Br$_{6}$HfV in P$\bar{3}$1m, for T = 300 K; r2SCAN+U+rVV10; κ$_{L}$ along a in a single 100 nm grain: 0.49 W/(m K); single-grain lattice thermal conductivity κ$_{l}$ (b axis, 100 nm grain): 0.49 W/(m K); c-axis lattice thermal conductivity of a single 100 nm grain: 4.8 W/(m K)
GaAs/Ge on GaAs(110); HSE06 + spin-orbit coupling (remark: this method failed a lab check: barrier for electrons); conduction band lineup (Ge measured from GaAs): -0.011 eV; vs lab value: the interface of Ge with GaAs: conduction band offset 0.27 eV (GaAs's edge is the higher)
ordered GaAs$_{0.8}$P$_{0.2}$ in Imm2; DFT-PBEsol; K$_{0}$: 72 GPa
Ge$_{2}$Ir in I4/mcm; DFT-r2SCAN; elastic tensor component C$_{11}$: 321 GPa; elastic tensor component C$_{12}$: 99.4 GPa; elastic tensor component C$_{13}$: 94.0 GPa; elastic tensor component C$_{33}$: 341 GPa; elastic tensor component C$_{44}$: 22.4 GPa; elastic tensor component C$_{66}$: 84.7 GPa
TiSnS2Se2 in Imm2; DFT-r2SCAN; V/N: 23.8 Å3/atom
Ca2CrNbO6 in P21/c, at 300 K; r2SCAN+U; lattice thermal conductivity (κ$_{l}$) along [100]: 7.3 W/(m K); κ$_{L}$ along b: 6.7 W/(m K); κ$_{ph}$ ∥ c: 7.4 W/(m K)
CsMn3O6 in C2; r2SCAN+U shifted to the HSE06 gap; theoretical E$_{onset}$ − E$_{g}$: 0.14 eV; optical absorption coefficient for vertical transitions at a wavelength of 589 nm: 0.00 per μm; η$_{max}$ of an ideal 0.5 μm thick solar cell (direct transitions only): 4.3 %
MgCd3S4 in P3m1; HISS; theoretical lowest direct bandgap: 3.046 eV